PBE0 gives a pair made of nitrogen at an interstitial site and nitrogen at an interstitial site in monoclinic hafnia (remark: N_i can rearrange into a lower defect) a binding energy of the complex for N_{i}²⁺ + N_{i}²⁺ → (N_{i}–N_{i})⁴⁺ (positive = bound) of 0.00 eV, a binding energy of the complex for N_{i}⁺ + N_{i}⁺ → (N_{i}–N_{i})²⁺ (positive = bound) of 1.96 eV, a binding energy of the complex for N_{i}⁰ + N_{i}⁰ → (N_{i}–N_{i})⁰ (positive = bound) of 3.18 eV, a binding energy of the complex for N_{i}⁻ + N_{i}⁰ → (N_{i}–N_{i})⁻ (positive = bound) of 2.42 eV and a binding energy of the complex for N_{i}⁻ + N_{i}⁻ → (N_{i}–N_{i})²⁻ (positive = bound) of 1.60 eV.